Computed values

RuIr₄ (I4/m) / GGA-PBEsol / unit cell volume (Z = 2): 139.2 Å³
ZrNi2Al5 (I4/mmm) / SG4 / unit cell volume (16 atoms): 230.3 Å³
WSi₄C₅ (R3m) / PET-OMAD-S (machine-learned potential) / unit cell volume (hexagonal axes, 30 atoms): 324.3 Å³
NaMn(CO3)(PO4) (P21) / r2SCAN+U / unit cell volume: 281.6 Å³ / number of atoms in the cell: 22 / volume per atom: 12.80 Å³